tetragonal Ga12PdLa2 [P4/nbm, no. 125]; DFT (r2SCAN); volume of the conventional unit cell (30 atoms) 587.1 Å³
LiCdI3 [C2/m]; PET-MAD-S 1.6+D3(BJ) (machine-learned potential); cell volume (20 atoms) 727.2 Å³